* CuNbO3 in C2/m: r2SCAN frequency of the strongest IR mode 762 cm-1, I_IR of the strongest band 1462 km/mol, sum of IR intensities 7196 km/mol, highest polar LO phonon frequency 925 cm-1
* Ag2V2O7 in C2/m: r2SCAN and HSE06 frequency of the strongest IR mode 785 cm-1, I_IR of the strongest band 7385 km/mol, sum of IR intensities 17810 km/mol, highest polar LO phonon frequency 989 cm-1
* InAlF6 in R-3: r2SCAN frequency of the strongest IR mode 598 cm-1, I_IR of the strongest band 1016 km/mol, sum of IR intensities 2468 km/mol, highest polar LO phonon frequency 725 cm-1
* tetragonal Mo2BiAgO8 in I-4m2: r2SCAN frequency of the strongest IR mode 776 cm-1, I_IR of the strongest band 5432 km/mol, sum of IR intensities 11458 km/mol, highest polar LO phonon frequency 911 cm-1